Computed values

* YPdAl4 in Cmcm, #63: r2SCAN elastic tensor component C44 50.3 GPa, elastic tensor component C55 73.3 GPa, elastic tensor component C66 58.7 GPa
* C16H14N2O4S in P-1: r2SCAN+rVV10 average volume of carbon atoms by Bader partitioning 9.8 Å^3, average volume of hydrogen atoms by Bader partitioning 6.0 Å^3, average volume of oxygen atoms by Bader partitioning 18.8 Å^3, average volume of nitrogen atoms by Bader partitioning 12.5 Å^3, average volume of sulfur atoms by Bader partitioning 5.6 Å^3
* RbCoBr3 in P63/mmc, #194: HSE06 calculated E_gap 3.71 eV
* Li3GdSb2 in P-3m1, #164, temperature: 600 K: r2SCAN lattice thermal conductivity along the a axis 2.3 W/(m K), lattice thermal conductivity along [010] 2.3 W/(m K), κL,c 2.1 W/(m K)
* Ca4TaN4 in P-1: HSE06 high-frequency relative permittivity 6.69, refractive index 2.59, birefringence Δn 0.235, reflectance in the transparent region below the gap 0.196, electronic polarizability 23.2 Å³ per formula unit
* Ba7AgGa5Se15 in P31c, #159: r2SCAN+rVV10 hull distance 0.0 meV atom⁻¹, cohesive energy Ec 4.24 eV per atom, density 5.32 g/cm³
* Ag2ZnSiO4 in Pc, #7: HSE06 calculated Eg (direct) 2.33 eV, calculated band gap in the presence of spin-orbit coupling 2.17 eV
* Ta (110)/Cu2MgSiS4 (110) stack: r2SCAN+rVV10 (remark: this method failed a lab check: work of separation) separation work 2.31 J m-2
* Ca3LaB24 in Cmmm, #65: r2SCAN calculated E_gap 0.00 eV
* 4H(a)-tantalum diselenide, -3% (0001) biaxial strain: rVV10 minimum optical phonon frequency ω_min at the Γ point (imaginary modes negative) 13.73 cm^-1
* V2WO8 in P-3m1: r2SCAN+D4 calculated Eg (direct) 2.19 eV
* BaCaMn2O5 in P4/mmm, at 600 K: r2SCAN+U κph 4.3 W/(m K), isotope-pure lattice thermal conductivity (LTC) 4.3 W/(m K), lattice thermal conductivity at a grain size of 100 nm 3.5 W/(m K), thermal diffusivity of the lattice 1.4 mm²/s, isochoric heat capacity per unit volume 3.14 MJ/(m³ K), heat-capacity-weighted anharmonic linewidth-to-frequency ratio in percent 4.3
* bixbyite scandium oxide, W at an interstitial site (W_i): HSE06 (remark: further charges may be stable) 300 K emission peak width (FWHM) for capture of a VBM hole by the +2 charge state 0.61 eV
* aluminum metaphosphate in Cc, #9: r2SCAN calculated Eg (direct) 6.80 eV
* Pm-3m RbHgF3(110) on I-42d AgInTe2(110): r2SCAN+rVV10 with HSE06 band edges VBO (RbHgF3 − AgInTe2) -1.92 eV, CBO (RbHgF3 − AgInTe2) -0.50 eV
* MgGaAlGe in R3m, #160: r2SCAN ε2 at 0.5 eV excluding the intraband (Drude) term 0.27, ε2 at 0.75 eV excluding the intraband (Drude) term 0.21, ε2 at 1 eV excluding the intraband (Drude) term 2.5, ε2 at 1.25 eV excluding the intraband (Drude) term 6.0, ε2 at 1.5 eV excluding the intraband (Drude) term 24, ε2 at 2 eV excluding the intraband (Drude) term 19
* Y3Ir4Sn4 in Immm, #71: r2SCAN wavelength at the reflectance minimum 450 nm, reflectivity at the dip 38 %
* C4H6N2O4S in P-1, #2: r2SCAN+rVV10 shifted to the HSE06 gap index of refraction at 46° to the b-axis for a wavelength of 589 nm 1.55, index of refraction at 589 nm for light polarized 17° from the c-axis 1.81, n(589 nm) at 37° from the a axis 1.85
* In0.625Ga0.375As0.25P0.75–In0.5Ga0.5As0.875Sb0.125 heterointerface on a (001) InP substrate: HSE06 + spin-orbit coupling CBO (In0.5Ga0.5As0.875Sb0.125 − In0.625Ga0.375As0.25P0.75) -0.294 eV, VBO (In0.625Ga0.375As0.25P0.75 − In0.5Ga0.5As0.875Sb0.125) -0.388 eV, calculated Eg(In0.625Ga0.375As0.25P0.75) 1.140 eV, calculated Eg(In0.5Ga0.5As0.875Sb0.125) 0.458 eV
* Ir2GeSb in Pmc21, #26: r2SCAN principal component of the electric field gradient at the germanium site 15.8 ×10²¹ V/m², EFG asymmetry parameter η at the Ge site 0.55, magnitude of e²qQ/h at the Ge site 74.8 MHz, highest zero-field quadrupole resonance frequency of the Ge nuclei 12.2 MHz, principal component of the electric field gradient at the antimony site -10.4 ×10²¹ V/m², EFG asymmetry parameter η at the Sb site 0.91
* Nb3Mo2 in I4/mmm: HSE06 cell volume per atom 16.7 Å^3/atom
* C6H10AuCl in P41, #76: HSE06 calculated E_gap 4.66 eV
* BaLaMg2 in P4/mmm: r2SCAN resistivity × MFP, worst axis 29.0 ×10⁻¹⁶ Ω m², degree of spin polarization of the current -14 %
* Mn5Si in Cmmm, #65: r2SCAN ε2 at 0.5 eV excluding the intraband (Drude) term 51, ε2 at 0.75 eV excluding the intraband (Drude) term 39, ε2 at 1 eV excluding the intraband (Drude) term 34, ε2 at 1.25 eV excluding the intraband (Drude) term 30, ε2 at 1.5 eV excluding the intraband (Drude) term 24, ε2 at 2 eV excluding the intraband (Drude) term 20
* RbAg2ThCl8 in P-1, #2: HSE06 calculated E_gap 0.44 eV
* NaNbS2 in P63/mmc, electrons: r2SCAN + spin-orbit coupling (remark: The undoped crystal's own electrons and holes change the coefficient by 10 μV/K or more up to 10¹⁹ per cm³ at 900 K, and the second set's often at heavier doping and lower temperature too. Those values hang on the gap, and on giving electrons and holes the same relaxation time. r2SCAN usually makes a gap too narrow. HSE06 gives these bands a gap of 1.12 eV) highest power factor normalised by the relaxation time at 600 K 58 ×10¹⁰ W/(m K² s), highest power factor normalised by the relaxation time at 900 K 87 ×10¹⁰ W/(m K² s)
* Pd3Pt in Cmmm, #65: r2SCAN elastic tensor component C44 83.5 GPa, elastic tensor component C55 35.6 GPa, elastic tensor component C66 80.3 GPa
* LuRuB4 in Pbam, #55: r2SCAN ΔEf -0.70 eV per atom
* SrMgVF6 in P-31c, #163, temperature: 600 K: r2SCAN+U size of cubic forces relative to harmonic forces in per cent for classical thermal motion 30, percentage of the inverse lifetime of heat-carrying phonons due to four-phonon collisions 17, percentage of lattice thermal conductivity from wave-like tunnelling 25
* Li3(N2H4)(BH4)3 in P21, #4: r2SCAN hull distance 94 meV atom⁻¹, cohesive energy Ec 3.25 eV per atom, density 0.82 g/cm³
* BaAl2O4 in P6322: r2SCAN minimum optical phonon frequency ω_min at the Γ point (imaginary modes negative) 61.12 cm^-1, average high-frequency dielectric constant 2.856, directionally averaged long-wavelength refractive index 1.690, ne − no 0.010 [measured: BaAl2O4 (P63): refractive index = 1.683 (at 589 nm)]
* Cr2ZnGe in P63/mmc, #194: r2SCAN maximum atomic magnetic moment μ_max 3.13 μ_B, saturation magnetization 0.00 T, absolute value of the spin polarization at EF 0.00 %, energy gain of the FM state over the most stable alternative spin configuration -417.8 meV per magnetic atom